Simulation summary

## cubic Cd₃Pb in Pm3̄m, No. 221
WC results
remark: doubtful: it includes the strain energy of another functional's geometry
energy of mixing from Pb and Cd in the Fm-3m structure: 50.25 meV/atom